First-principles data

When ScTi2Nb3Mo3Ga3 (Cmm2, #35) is calculated with HSE, the formation energy is -0.35 eV per atom.
We ran r²SCAN on Sr3Rh2Ge7 (strontium rhodium germanide) (Cmmm, #65) and found that its width of hyperbolic range is 0.00 eV and its mean interband ε2 from 800 to 2500 nm is 40.
We ran r²SCAN on the Ho-Mg-Sn compound HoMgSn (I4/mmm, #139) and found that its interband ε2 (3 eV) is 14 and its interband ε2 (5 eV) is 7.9.
We ran r²SCAN on Ca2HfTaAs4 (P2/m) and found that its elastic constant (C11) is 160 GPa, its elastic constant (C12) is 40.8 GPa, its elastic constant (C13) is 54.8 GPa, its elastic constant (C22) is 160 GPa, its elastic constant (C23) is 55.3 GPa and its elastic constant (C33) is 145 GPa.
We ran r2SCAN+rVV10 shifted to the HSE06 gap on Rb4NiAs2 (rubidium nickel arsenide) (R-3m, #166) and found that its calculated onset above band gap is 0.09 eV, its onset of direct absorption at 10 per μm is 2.04 eV and its efficiency of an ideal solar cell 0.5 μm thick by direct absorption is 25.0 %.
We ran PBEsol+DMFT on LuNi5 (P6/mmm) and found that its largest lasting moment of a d shell in the paramagnet is 0.176 μB, its largest instantaneous moment of a d shell is 1.032 μB and its mass enhancement of the quasiparticles is 1.753.
When the La-Ir-Al compound LaIrAl4 (Pmma, #51) is calculated with r²SCAN, the field gradient Vzz (La) is 7.90 ×10²¹ V/m², the field gradient's asymmetry (La) is 0.78, the quadrupole coupling size (La) is 39.3 MHz and the highest NQR line (La) is 7.89 MHz.
We ran r²SCAN on the Ca-Ni-Ga compound CaNiGa (P4/nmm, #129) and found that its shear modulus is 28.5 GPa, its Young's modulus is 72.5 GPa, its Poisson ratio is 0.27, its density is 4.70 g/cm³, its hydrostatic bulk modulus is 52.4 GPa and its universal anisotropy index is 0.45.
We ran r2SCAN+rVV10 on PbAm3I8 (lead americium iodide) (P3m1, #156) and found that its net magnetic moment is 1.75 μB per atom.
We ran r2SCAN+rVV10 on WMo2S6 (P3m1) (remark: has imaginary modes) and found that its most imaginary phonon frequency is -11 cm-1 and its highest phonon frequency is 473 cm-1.
When the Ni-Pd-Al compound Ni9PdAl2 (P4/mmm, #123) is calculated with r²SCAN, the permittivity at 633 nm (ε1) is -11 and the permittivity at 633 nm (ε2) is 22.
When Mn2CoNi2PtAl2 (P-4m2) is calculated with r²SCAN, the states at Fermi level with spin-orbit coupling is 0.27 per eV per atom and the cohesive energy with spin-orbit coupling is 4.67 eV/atom.
When CoAm2(SO4)2(TeO3)2 (P-1, #2) is calculated with r2SCAN+U shifted to the HSE06 gap, the onset of direct absorption at 1 per μm is 3.21 eV, the calculated onset above band gap is 0.00 eV, the onset of direct absorption at 10 per μm is 6.15 eV, the direct absorption at 589 nm is 0.00 per μm and the efficiency of an ideal solar cell 0.5 μm thick by direct absorption is 2.0 %.
When GeNbO4 (Pna2_1, #33) (spin polarisation off) is calculated with r²SCAN, the density is 5.38 g/cm³ and the cohesive energy is 5.91 eV/atom.
We ran DD-RSH-CAM on AuBr (Cmme) and found that its calculated smallest direct gap is 3.430 eV.
When AgPuBr4 (silver plutonium bromide) (C2/m, #12) is calculated with r2SCAN+rVV10, the electron mass (along a) is 48 m_e.
When Mg2CdTeSe2 (Cc) is calculated with revTPSS (remark: doubtful: it includes the strain energy of another functional's geometry), the formation energy is -0.93 eV per atom.
When Ti3IrS8 (R-3m) is calculated with r2SCAN+rVV10, the states at Fermi level with spin-orbit coupling is 0.57 per eV per atom and the cohesive energy with spin-orbit coupling is 5.01 eV/atom.
When a disordered solid solution of GexZn1−xTe (x = 0.867) (R3m, #160) is calculated with r2SCAN+rVV10, the mixing energy is 3.8 meV/atom, the interaction parameter is 0.066 eV per shared site, the density is 6.07 g/cm³ and the volume above Vegard's law is -1.1 %.
We ran r²SCAN on La3MgAl8 (R3m) and found that its plasma frequency is 2.61 eV, its rms Fermi velocity is 2.93 ×10⁵ m/s, its resistivity times mean free path is 23.9 ×10⁻¹⁶ Ω m², its lowest plasma frequency is 2.53 eV, its highest plasma frequency is 2.65 eV and its resistivity times mean free path along best axis is 23.2 ×10⁻¹⁶ Ω m².
We ran HSE06 with spin–orbit coupling on mobile holes (h⁺) in BiSiTe3 (P-31m, #162) and found that its highest power factor over relaxation time (with a coefficient of at least 100 microvolt per K, 300 K) is 4.7 ×10¹⁰ W/(m K² s) and its highest power factor over relaxation time (with a coefficient of at least 100 microvolt per K, 600 K) is 22 ×10¹⁰ W/(m K² s).
We ran r²SCAN on HfH2S (R3m, #160) (temperature: 600 K) and found that its frequency below which heat is carried (50%) is 88 cm-1 and its frequency below which heat is carried (90%) is 151 cm-1.
We ran evGW0@r2SCAN on VAsO5 (P4/nmm, #129) (cell parameters taken from VPO5) and found that its calculated smallest direct gap is 5.010 eV.
When Ti3CoAl3Si2 (titanium cobalt aluminum silicide) (P-62m, #189) is calculated with r2SCAN with spin–orbit coupling, the spin magnetisation is 0.21 T.
We ran r²SCAN on Zr3NiRu2Ga3 (P-62m) and found that its absorption of a small sphere in water (400 to 700 nm) is 11 μm²/μm³ and its absorption of a small sphere in water (700 to 1350 nm) is 4.1 μm²/μm³.
We ran r2SCAN+rVV10 on CsAgCu2S2 (cesium silver copper sulfide) (C2/m, #12) and found that its quadrupole coupling size (S) is 6.28 MHz and its highest NQR line (S) is 3.17 MHz.
When Cs4La3YS8 (cesium lanthanum yttrium sulfide) (R-3m, #166) is calculated with r2SCAN+rVV10 shifted to the HSE06 gap, the onset of direct absorption at 1 per μm is 3.42 eV, the calculated onset above band gap is 0.19 eV, the onset of direct absorption at 10 per μm is 3.70 eV, the direct absorption at 589 nm is 0.00 per μm and the efficiency of an ideal solar cell 0.5 μm thick by direct absorption is 1.6 %.
We ran HSE on C4H10Cl2NOP (P2_1/c, #14) and found that its calculated band gap is 5.93 eV.
When Sr2AgAu7 (P-4m2) is calculated with r²SCAN, the mean Bader charge (Sr) is 1.49 e, the mean Bader charge (Ag) is 0.14 e and the mean Bader charge (Au) is -0.44 e.
When Sr2LuCrO6 (strontium lutetium chromium oxide) (C2/m, #12) is calculated with r2SCAN+U, the electron mass (normal to the bc plane) is 0.96 m_e, the electron mass (along c) is 2.1 m_e and the electron mass (along b) is 2.2 m_e.
We ran r²SCAN on the Ba-Cu-Al compound BaCu2Al9 (I4_1/amd, #141) and found that its permittivity at 633 nm (ε1) is -26 and its permittivity at 633 nm (ε2) is 26.
When RhRuO4 (rhodium ruthenium oxide) (I4_1md, #109) is calculated with r²SCAN, the states at the Fermi level per eV per atom of its element (Rh 4d) is 0.62, the states at the Fermi level per eV per atom of its element (Ru 4d) is 0.78 and the states at the Fermi level per eV per atom of its element (O 2p) is 0.26.